Calculated properties

## orthorhombic Sn3Te2Se (Immm, orthorhombic)
r²SCAN+rVV10 results
calculated Eg^SOC: 0.16 eV

## CuIn0.9Al0.1Te2 (I-42d), random alloy
HSE06 hybrid DFT results
calculated Eg^SOC: 0.95 eV
calculated band-gap bowing: 0.23 eV

## monoclinic ordered Rb0.8Na0.2TaO3 (Pm, monoclinic)
r²SCANh results
calculated Eg^SOC: 3.47 eV
density: 7.73 g/cm^3
decomposition energy (negative if stable): 28 meV atom⁻¹

## tetragonal SnZn3Au4Ba2 (P-4m2, tetragonal)
r2SCAN meta-GGA results
calculated Eg^SOC: 0.00 eV

## CoNi2Pt3 (Cmmm)
r2SCAN meta-GGA results
calculated Eg^SOC: 0.00 eV